Computed values

Within HSE06 + SOC, holes in the valence band of β-thorium silicate is found to have a S (600 K, doping 1e+18 cm⁻³) of 723 uV/K, a S (600 K, doping 1e+19 cm⁻³) of 524 uV/K, a S (600 K, doping 1e+20 cm⁻³) of 328 uV/K and a S (600 K, doping 1e+21 cm⁻³) of 146 uV/K.
Within r²SCAN + SOC, holes in the valence band of Sr3Nb2O8 (R-3m) is found to have a S (600 K, doping 1e+18 cm⁻³) of 831 uV/K, a S (600 K, doping 1e+19 cm⁻³) of 632 uV/K, a S (600 K, doping 1e+20 cm⁻³) of 434 uV/K and a S (600 K, doping 1e+21 cm⁻³) of 237 uV/K.
Electrons in the conduction band of BaReH9 (barium nonahydridorhenate) (P63/mmc) was studied in HSE06 + SOC, where its S (600 K, doping 1e+18 cm⁻³) equals -640 uV/K, its S (600 K, doping 1e+19 cm⁻³) equals -443 uV/K, its S (600 K, doping 1e+20 cm⁻³) equals -252 uV/K and its S (600 K, doping 1e+21 cm⁻³) equals -110 uV/K.
Electrons in BaGa4O7 (P63/m) was studied in r²SCAN + SOC, where its S (600 K, doping 1e+18 cm⁻³) equals -437 uV/K, its S (600 K, doping 1e+19 cm⁻³) equals -244 uV/K and its S (600 K, doping 1e+20 cm⁻³) equals -91 uV/K.
Holes in YRhTeO6 (P-31c) was studied in r²SCAN + SOC (remark: The holes are so heavy that they may hop rather than move in bands, which the calculation assumes), where its S (600 K, doping 1e+18 cm⁻³) equals 866 uV/K, its S (600 K, doping 1e+19 cm⁻³) equals 668 uV/K, its S (600 K, doping 1e+20 cm⁻³) equals 469 uV/K and its S (600 K, doping 1e+21 cm⁻³) equals 269 uV/K.
Electrons in the conduction band of BaMgSnSb2 (Cmc21) was studied in HSE06 + SOC, where its S (600 K, doping 1e+18 cm⁻³) equals -8 uV/K, its S (600 K, doping 1e+19 cm⁻³) equals -9 uV/K, its S (600 K, doping 1e+20 cm⁻³) equals -12 uV/K and its S (600 K, doping 1e+21 cm⁻³) equals -26 uV/K.
Holes in the valence band of primitive-mixed CuAu CZTS was studied in HSE06 + SOC, where its S (600 K, doping 1e+18 cm⁻³) equals 670 uV/K, its S (600 K, doping 1e+19 cm⁻³) equals 472 uV/K, its S (600 K, doping 1e+20 cm⁻³) equals 280 uV/K and its S (600 K, doping 1e+21 cm⁻³) equals 119 uV/K.
Within HSE06 + SOC, electrons in Sr4Zn3F14 (P-62m) is found to have a S (600 K, doping 1e+18 cm⁻³) of -508 uV/K, a S (600 K, doping 1e+19 cm⁻³) of -312 uV/K and a S (600 K, doping 1e+20 cm⁻³) of -135 uV/K.
Within HSE06 + SOC, electrons in the conduction band of CaTiN2 (Pmmn) is found to have a S (600 K, doping 1e+18 cm⁻³) of -539 uV/K, a S (600 K, doping 1e+19 cm⁻³) of -340 uV/K and a S (600 K, doping 1e+20 cm⁻³) of -145 uV/K.
Electrons in the conduction band of orthorhombic calcium metatantalate was studied in HSE06 + SOC, where its S (600 K, doping 1e+18 cm⁻³) equals -688 uV/K, its S (600 K, doping 1e+19 cm⁻³) equals -490 uV/K, its S (600 K, doping 1e+20 cm⁻³) equals -296 uV/K and its S (600 K, doping 1e+21 cm⁻³) equals -128 uV/K.
Holes in the valence band of Ca6Ge2NF (Fm-3m) was studied in HSE06 + SOC, where its S (600 K, doping 1e+18 cm⁻³) equals 483 uV/K, its S (600 K, doping 1e+19 cm⁻³) equals 294 uV/K, its S (600 K, doping 1e+20 cm⁻³) equals 143 uV/K and its S (600 K, doping 1e+21 cm⁻³) equals 55 uV/K.
Electrons in the conduction band of Ba2Ti4O9F2 (C2/m) was studied in HSE06 + SOC, where its S (600 K, doping 1e+18 cm⁻³) equals -726 uV/K, its S (600 K, doping 1e+19 cm⁻³) equals -528 uV/K, its S (600 K, doping 1e+20 cm⁻³) equals -329 uV/K and its S (600 K, doping 1e+21 cm⁻³) equals -124 uV/K.
Electrons in the conduction band of CdS (cadmium sulfide) (R3m) was studied in HSE06 + SOC, where its S (600 K, doping 1e+18 cm⁻³) equals -361 uV/K, its S (600 K, doping 1e+19 cm⁻³) equals -176 uV/K and its S (600 K, doping 1e+20 cm⁻³) equals -55 uV/K.
Within r²SCAN + SOC, holes in the valence band of Ag2CdGeO4 (I-4) (remark: The undoped crystal's own electrons and holes change the coefficient by 10 μV/K or more up to 10²⁰ per cm³ at 300 K, up to 10²⁰ at 600 K and up to 10²¹ at 900 K, and the second set's often at heavier doping and lower temperature too. Those values, of which some even have their sign reversed, hang on the overlap, and on giving electrons and holes the same relaxation time. r2SCAN can close a real gap. HSE06 gives these bands a gap of 0.83 eV) is found to have a S (600 K, doping 1e+18 cm⁻³) of -40 uV/K, a S (600 K, doping 1e+19 cm⁻³) of -35 uV/K, a S (600 K, doping 1e+20 cm⁻³) of 20 uV/K and a S (600 K, doping 1e+21 cm⁻³) of 85 uV/K.
Within HSE06 + SOC, electrons in the conduction band of Sr2CdAs2 (Cmc21) is found to have a S (600 K, doping 1e+18 cm⁻³) of -331 uV/K, a S (600 K, doping 1e+19 cm⁻³) of -153 uV/K and a S (600 K, doping 1e+20 cm⁻³) of -60 uV/K.
Electrons in the conduction band of GaSnF5 (C2/c) was studied in r²SCAN + SOC, where its S (600 K, doping 1e+18 cm⁻³) equals -634 uV/K, its S (600 K, doping 1e+19 cm⁻³) equals -437 uV/K, its S (600 K, doping 1e+20 cm⁻³) equals -249 uV/K and its S (600 K, doping 1e+21 cm⁻³) equals -105 uV/K.
Electrons in the conduction band of Li2SnS3 (C2/c) was studied in r²SCAN + SOC, where its S (600 K, doping 1e+18 cm⁻³) equals -643 uV/K, its S (600 K, doping 1e+19 cm⁻³) equals -446 uV/K, its S (600 K, doping 1e+20 cm⁻³) equals -257 uV/K and its S (600 K, doping 1e+21 cm⁻³) equals -99 uV/K.
Holes in the valence band of Ag2CdSiSe2S2 (Fmm2) was studied in r²SCAN + SOC (remark: The undoped crystal's own electrons and holes change the coefficient by 10 μV/K or more up to 10¹⁸ per cm³ at 900 K, and the second set's often at heavier doping and lower temperature too. Those values hang on the gap, and on giving electrons and holes the same relaxation time. r2SCAN usually makes a gap too narrow. HSE06 gives these bands a gap of 1.54 eV), where its S (600 K, doping 1e+18 cm⁻³) equals 649 uV/K, its S (600 K, doping 1e+19 cm⁻³) equals 452 uV/K, its S (600 K, doping 1e+20 cm⁻³) equals 259 uV/K and its S (600 K, doping 1e+21 cm⁻³) equals 100 uV/K.
Within r²SCAN + SOC, holes in the valence band of ordered Hg0.25Cd0.75S (Pmn21) is found to have a S (600 K, doping 1e+18 cm⁻³) of 674 uV/K, a S (600 K, doping 1e+19 cm⁻³) of 476 uV/K, a S (600 K, doping 1e+20 cm⁻³) of 283 uV/K and a S (600 K, doping 1e+21 cm⁻³) of 115 uV/K.
Within r²SCAN + SOC, holes in the valence band of SrSn2F6 (C2/c) is found to have a S (600 K, doping 1e+18 cm⁻³) of 756 uV/K, a S (600 K, doping 1e+19 cm⁻³) of 558 uV/K, a S (600 K, doping 1e+20 cm⁻³) of 360 uV/K and a S (600 K, doping 1e+21 cm⁻³) of 159 uV/K.
Within HSE06 + SOC, holes in the valence band of Mg3Ga2S6 (R3) is found to have a S (600 K, doping 1e+18 cm⁻³) of 717 uV/K, a S (600 K, doping 1e+19 cm⁻³) of 518 uV/K, a S (600 K, doping 1e+20 cm⁻³) of 320 uV/K and a S (600 K, doping 1e+21 cm⁻³) of 125 uV/K.
Within r²SCAN + SOC, electrons in the conduction band of BaSr2(PO4)2 (R-3m) is found to have a S (600 K, doping 1e+18 cm⁻³) of -700 uV/K, a S (600 K, doping 1e+19 cm⁻³) of -501 uV/K, a S (600 K, doping 1e+20 cm⁻³) of -304 uV/K and a S (600 K, doping 1e+21 cm⁻³) of -116 uV/K.
Within r²SCAN + SOC, holes in the valence band of AgHg2AlTe4 (I-42m) (remark: The undoped crystal's own electrons and holes change the coefficient by 10 μV/K or more up to 10¹⁸ per cm³ at 600 K and up to 10¹⁹ at 900 K, and the second set's often at heavier doping and lower temperature too. Those values, of which some even have their sign reversed, hang on the gap, and on giving electrons and holes the same relaxation time. r2SCAN usually makes a gap too narrow. HSE06 gives these bands a gap of 0.74 eV) is found to have a S (600 K, doping 1e+18 cm⁻³) of 230 uV/K, a S (600 K, doping 1e+19 cm⁻³) of 370 uV/K, a S (600 K, doping 1e+20 cm⁻³) of 191 uV/K and a S (600 K, doping 1e+21 cm⁻³) of 68 uV/K.
Within r²SCAN + SOC, electrons in WMoO6 (R3m) is found to have a S (600 K, doping 1e+18 cm⁻³) of -699 uV/K, a S (600 K, doping 1e+19 cm⁻³) of -501 uV/K, a S (600 K, doping 1e+20 cm⁻³) of -306 uV/K and a S (600 K, doping 1e+21 cm⁻³) of -143 uV/K.